DFT results

[r²SCAN+U] Sr3Fe2O4Cl2 (space group I4/mmm): bulk over shear modulus = 1.71, longitudinal sound speed = 5.38 km/s, transverse sound speed = 3.08 km/s, mean sound speed = 3.42 km/s, Debye temperature = 399 K, minimum lattice thermal conductivity = 0.98 W/(m K)
[r²SCAN] Fr2Tl3F5 (space group C2/m): formation energy = -2.19 eV per atom
[r²SCAN] Sn6SiO8(110) surface (space group F-43m), outermost layer 2 Sn, subsurface O, from the bulk band edges: surface electron affinity = 3.34 eV
[PBEsol] K2BaIrO4 (space group I-4m2), -1% biaxial strain in the (001) plane: volume = 17.0 Å³ per atom
[r²SCAN] Y6Ir5Au (space group Immm): colour CIELAB (L*) = 75, colour CIELAB (a*) = 9, colour CIELAB (b*) = 16, colour CIELAB (C*) = 18
[r²SCAN] Pu2Cl3F2 (space group C2/m): electron mass (at 25° from [101]) = 4.6 m_e, electron mass (along b) = 22 m_e
[r²SCAN+rVV10 shifted to the HSE06 gap] Cd3PI2Br (space group Pm): theoretical onset above band gap = 0.11 eV, onset of direct absorption at 10 per μm = 3.28 eV, direct absorption at 589 nm = 0.00 per μm, efficiency of an ideal solar cell 0.5 μm thick by direct absorption = 15.7 %
[r²SCAN+U] Sr3NiIr2O9 (space group P-3m1): net magnetic moment = 0.40 μB per atom
[r²SCAN] Ag2PdCl4 (space group Cmce): energy above hull = 2 meV/atom, cohesive energy = 2.80 eV/atom, density = 4.66 g/cm³
[r²SCAN] RbKBiO3 (space group C2/c): theoretical band gap with spin-orbit coupling = 0.00 eV
[r²SCAN+rVV10 shifted to the HSE06 gap] Mg(NH3)2Cl2 (space group Imma): onset of direct absorption at 1 per μm = 6.46 eV, theoretical onset above band gap = 0.06 eV, onset of direct absorption at 10 per μm = 7.57 eV, direct absorption at 589 nm = 0.00 per μm, efficiency of an ideal solar cell 0.5 μm thick by direct absorption = 0.0 %
[r²SCAN+rVV10] Co(0001)/1L GeSe contact (remark: the sheet didn't stay whole): unrelaxed work of separation = 2.661 J/m², spacing = 2.05 Å, work function of the contact = 5.030 eV, change of vacuum level on adding the sheet = -0.484 eV
[r²SCAN] Rb2PO3F (space group Pnma): electron density of states mass = 0.49 m_e, effective density of conduction states at 300 K = 8.5e+18 per cm³, distance to the next conduction band = 1.43 eV, hole mass = 5.7 m_e, hole density of states mass = 6.9 m_e, effective density of valence states at 300 K = 4.5e+20 per cm³
[PBEsol] La3Zn2Ga (space group P4/mmm), +0.75% biaxial strain in the (100) plane: lowest optical phonon at the zone centre (negative if imaginary) = 60.61 cm⁻¹
[r²SCAN+D3(BJ)] Ta2Mo2SSe6I (space group Pm), close pair: shortest distance between the two I atoms = 3.387 Å
[r²SCAN with HSE06 band edges] Bi2O3 (space group P21/c), v_O, site 4e at 0.22 0.56 0.57: zero phonon line (hole capture at charge 0) = 1.90 eV, relaxation energy (hole capture at charge 0) = 0.85 eV, mean phonon energy (hole capture at charge 0) = 33 meV, lower bound on the Huang Rhys factor (hole capture at charge 0) = 25.9, classical barrier to nonradiative capture (hole capture at charge 0) = 0.32 eV, emission peak if radiative (hole capture at charge 0) = 1.04 eV